{"compound": "NdMgNi4H4", "space_group": "Pmn21", "method": "r²SCAN", "remark": "metallic, and in good metals electrons carry most of the heat", "bulk-to-shear modulus ratio": 2.29, "speed of sound (longitudinal) [km/s]": 5.28, "transverse wave speed cT [km/s]": 2.78, "mean sound speed [km/s]": 3.11, "Debye temperature (ΘD) [K]": 429, "amorphous limit of the lattice thermal conductivity [W/m-K]": 1.3}
{"compound": "La2RuRhP2O2", "space_group": "P-4m2", "method": "r²SCAN", "remark": "metallic, and in good metals electrons carry most of the heat", "bulk-to-shear modulus ratio": 1.89, "speed of sound (longitudinal) [km/s]": 5.37, "transverse wave speed cT [km/s]": 2.99, "mean sound speed [km/s]": 3.33, "Debye temperature (ΘD) [K]": 383, "amorphous limit of the lattice thermal conductivity [W/m-K]": 0.94}
{"compound": "Zr2Pt2Ge", "space_group": "P4/mbm", "method": "r²SCAN", "remark": "metallic, and in good metals electrons carry most of the heat", "bulk-to-shear modulus ratio": 3.93, "speed of sound (longitudinal) [km/s]": 4.37, "transverse wave speed cT [km/s]": 1.90, "mean sound speed [km/s]": 2.15, "Debye temperature (ΘD) [K]": 241, "amorphous limit of the lattice thermal conductivity [W/m-K]": 0.64}
{"compound": "Zr2Ta3Mo", "space_group": "R-3m, rhombohedral", "method": "r²SCAN", "remark": "metallic, and in good metals electrons carry most of the heat", "bulk-to-shear modulus ratio": 3.28, "speed of sound (longitudinal) [km/s]": 4.52, "transverse wave speed cT [km/s]": 2.10, "mean sound speed [km/s]": 2.37, "Debye temperature (ΘD) [K]": 261, "amorphous limit of the lattice thermal conductivity [W/m-K]": 0.67}
{"compound": "ZrNb6Sn6", "space_group": "P6/mmm", "method": "r²SCAN", "remark": "metallic, and in good metals electrons carry most of the heat", "bulk-to-shear modulus ratio": 1.47, "speed of sound (longitudinal) [km/s]": 5.24, "transverse wave speed cT [km/s]": 3.13, "mean sound speed [km/s]": 3.46, "Debye temperature (ΘD) [K]": 374, "amorphous limit of the lattice thermal conductivity [W/m-K]": 0.84}
{"compound": "K2NaCa2TiSi7O19(OH)", "space_group": "P-1, triclinic", "method": "r²SCAN", "bulk-to-shear modulus ratio": 1.69, "speed of sound (longitudinal) [km/s]": 6.53, "transverse wave speed cT [km/s]": 3.76, "mean sound speed [km/s]": 4.17, "Debye temperature (ΘD) [K]": 529, "amorphous limit of the lattice thermal conductivity [W/m-K]": 1.4}
{"compound": "ThCl4", "space_group": "I41/amd", "method": "r2SCAN+rVV10", "bulk-to-shear modulus ratio": 1.98, "speed of sound (longitudinal) [km/s]": 3.84, "transverse wave speed cT [km/s]": 2.11, "mean sound speed [km/s]": 2.35, "Debye temperature (ΘD) [K]": 234, "amorphous limit of the lattice thermal conductivity [W/m-K]": 0.50}
{"compound": "auerbakhite (Tl2MnAs2S5)", "method": "r²SCAN", "bulk-to-shear modulus ratio": 1.64, "speed of sound (longitudinal) [km/s]": 2.65, "transverse wave speed cT [km/s]": 1.53, "mean sound speed [km/s]": 1.70, "Debye temperature (ΘD) [K]": 173, "amorphous limit of the lattice thermal conductivity [W/m-K]": 0.37}
{"compound": "NiCr3(SO4)6", "space_group": "R3, rhombohedral", "method": "r2SCAN+U", "bulk-to-shear modulus ratio": 1.49, "speed of sound (longitudinal) [km/s]": 6.10, "transverse wave speed cT [km/s]": 3.63, "mean sound speed [km/s]": 4.02, "Debye temperature (ΘD) [K]": 517, "amorphous limit of the lattice thermal conductivity [W/m-K]": 1.4}
{"compound": "Ta6NbPd", "space_group": "Cmmm", "method": "r²SCAN", "remark": "metallic, and in good metals electrons carry most of the heat", "bulk-to-shear modulus ratio": 3.68, "speed of sound (longitudinal) [km/s]": 4.24, "transverse wave speed cT [km/s]": 1.89, "mean sound speed [km/s]": 2.13, "Debye temperature (ΘD) [K]": 245, "amorphous limit of the lattice thermal conductivity [W/m-K]": 0.66}
{"compound": "ZrRuAl2", "space_group": "P4/mmm", "method": "r²SCAN", "remark": "metallic, and in good metals electrons carry most of the heat", "bulk-to-shear modulus ratio": 1.62, "speed of sound (longitudinal) [km/s]": 6.51, "transverse wave speed cT [km/s]": 3.79, "mean sound speed [km/s]": 4.20, "Debye temperature (ΘD) [K]": 494, "amorphous limit of the lattice thermal conductivity [W/m-K]": 1.2}
{"compound": "Mg2Au2Sb", "space_group": "P4/mbm, tetragonal", "method": "r²SCAN", "remark": "metallic, and in good metals electrons carry most of the heat", "bulk-to-shear modulus ratio": 3.64, "speed of sound (longitudinal) [km/s]": 3.38, "transverse wave speed cT [km/s]": 1.52, "mean sound speed [km/s]": 1.71, "Debye temperature (ΘD) [K]": 189, "amorphous limit of the lattice thermal conductivity [W/m-K]": 0.49}
{"compound": "Sc3Hf2Sb3", "space_group": "P63/mcm, hexagonal", "method": "r²SCAN", "remark": "metallic, and in good metals electrons carry most of the heat", "bulk-to-shear modulus ratio": 1.90, "speed of sound (longitudinal) [km/s]": 4.54, "transverse wave speed cT [km/s]": 2.52, "mean sound speed [km/s]": 2.81, "Debye temperature (ΘD) [K]": 297, "amorphous limit of the lattice thermal conductivity [W/m-K]": 0.67}
{"compound": "RbLu(SO4)2", "space_group": "P2/c, monoclinic", "method": "r²SCAN", "bulk-to-shear modulus ratio": 1.50, "speed of sound (longitudinal) [km/s]": 3.96, "transverse wave speed cT [km/s]": 2.35, "mean sound speed [km/s]": 2.61, "Debye temperature (ΘD) [K]": 322, "amorphous limit of the lattice thermal conductivity [W/m-K]": 0.83}
{"compound": "NiCu2Au", "space_group": "I4/mmm", "method": "r²SCAN", "remark": "metallic, and in good metals electrons carry most of the heat", "bulk-to-shear modulus ratio": 3.46, "speed of sound (longitudinal) [km/s]": 4.42, "transverse wave speed cT [km/s]": 2.02, "mean sound speed [km/s]": 2.28, "Debye temperature (ΘD) [K]": 290, "amorphous limit of the lattice thermal conductivity [W/m-K]": 0.86}
{"compound": "YbGa2Al2", "space_group": "I4/mmm, tetragonal", "method": "r²SCAN", "remark": "metallic, and in good metals electrons carry most of the heat", "bulk-to-shear modulus ratio": 1.70, "speed of sound (longitudinal) [km/s]": 4.44, "transverse wave speed cT [km/s]": 2.55, "mean sound speed [km/s]": 2.83, "Debye temperature (ΘD) [K]": 316, "amorphous limit of the lattice thermal conductivity [W/m-K]": 0.74}